First-principles data

* cubic Zn3N2 (Ia-3): HSE06 unit cell volume 924.0 Å³, number of atoms in the cell 80, volume per atom 11.55 Å³
* rutile TiO2: RPBE unit cell volume (6 atoms) 65.32 Å³, volume per atom 10.89 Å³
* hexagonal InAlO3 (P63/mmc): PBEsol unit cell volume (10 atoms) 109.3 Å³
* AuAg2Sn3 (Fmm2): MACE-MPA-0 (machine-learned potential) unit cell volume 546.1 Å³, number of atoms in the cell 24, volume per atom 22.75 Å³
* monoclinic Ga5AlPAs5 (Pm): PET-OMat-S (machine-learned potential) unit cell volume 279.0 Å³, number of formula units Z 1
* orthorhombic Gd3Zn11 (Immm): PBE unit cell volume (Z = 2) 512.4 Å³
* trigonal Re2Se3Te (P3m1): PBE+D3(BJ) unit cell volume 122.9 Å³, number of formula units Z 1, volume per atom 20.49 Å³
* monoclinic Hf4Si3Ge (P2/m): PET-OMat-S (machine-learned potential) unit cell volume 144.9 Å³, number of formula units Z 1, volume per atom 18.12 Å³
* tetragonal Nb2TiGe2 (P4/mbm): r2SCAN unit cell volume 164.0 Å³, number of formula units Z 2
* CsTaWO6 (P41): r2SCAN unit cell volume 562.7 Å³, number of atoms in the cell 36
* Cu2ZrF8 (I422): HSE06 unit cell volume 295.6 Å³, number of formula units Z 2, volume per atom 13.44 Å³
* orthorhombic Ti2PtAl3 (Cmmm): PBEsol unit cell volume 181.9 Å³, number of atoms in the cell 12, volume per atom 15.16 Å³